DFT results

crystal & space group & system & theory & remark & result \\
\hline
ordered Cd0.5Hg0.5S0.5Se0.5 & No. 156 & -2.4% biaxial (0001) strain at constant perpendicular cell length & Stillinger-Weber (force field) & - & energy relative to the unstrained cell 13.27 meV/atom; mean in-plane stress, positive in tension -3.493 GPa \\
ordered Ba0.2Ca0.8Te & No. 12 & ε_biax = -4.5% in the (001) plane & MACE-MPA-0 (machine-learned potential) & - & energy relative to the unstrained cell 34.39 meV/atom; mean in-plane stress, positive in tension -3.679 GPa \\
cooperite (platinum(II) sulfide) & - & ε_biax = -2.4% in the (110) plane & SCAN+rVV10 & - & energy relative to the unstrained cell 10.83 meV/atom; mean in-plane stress, positive in tension -3.982 GPa \\
silica (SiO2) & No. 20 & +4.5% axial strain along [001] at fixed cross-section & PET-MAD-S 1.6 (machine-learned potential) & doubtful: the cell's symmetry or starting geometry may have kept it from a lower structure & energy relative to the unstrained cell 5.714 meV/atom; uniaxial stress, positive in tension 1.777 GPa \\
AlIn3N2PAs & No. 1 & -1% uniaxial deformation along [001] & r2SCAN & - & energy relative to the unstrained cell 0.739 meV/atom; uniaxial stress, positive in tension -1.239 GPa \\
selenium dioxide (SeO2) & No. 19 & strained +2.4% in shear between [100] and [001] & CHGNet 0.3.0+D3(BJ) (machine-learned potential) & - & energy relative to the unstrained cell 0.356 meV/atom; shear stress 0.324 GPa \\
BeMgZn2S4 & P-42m & -0.5% biaxial strain in the (100) plane & r2SCAN & - & energy relative to the unstrained cell 0.293 meV/atom; mean in-plane stress, positive in tension -0.502 GPa \\
Rb2MoWCl12 & R-3m & +1.5% biaxial strain in the (0001) plane & PET-OMat-S (machine-learned potential) & - & energy relative to the unstrained cell 0.423 meV/atom; mean in-plane stress, positive in tension 0.135 GPa \\